[r²SCAN] NbVPd (P-1): nearest neighbours (V–V) = 2.51 Å, nearest neighbours (Pd–Pd) = 2.65 Å, nearest neighbours (Nb–V) = 2.68 Å